crystal	symmetry	functional	remark	result
Cs2BaCu3F12	C2/m	DFT-r2SCAN	-	electrons per atom (filled shells, Cs 5p) 6.0; band centre from the Fermi level (filled shells, Cs 5p) -6.21 eV; electrons per atom (filled shells, Ba 5p) 5.9; band centre from the Fermi level (filled shells, Ba 5p) -10.43 eV; electrons per atom (filled shells, Cu 3d) 8.8; band centre from the Fermi level (filled shells, Cu 3d) -3.79 eV
melt-quenched amorphous Te$_{0.5}$S$_{0.3}$Si$_{0.2}$	-	r2SCAN+rVV10	a learned potential made the glass; its conductivities tend to be high	Cahill-Pohl minimum thermal conductivity at 300 K 0.25 W/(m K); Cahill-Pohl minimum thermal conductivity at high temperature 0.26 W/(m K); longitudinal speed of sound 2.26 km/s; transverse speed of sound 1.24 km/s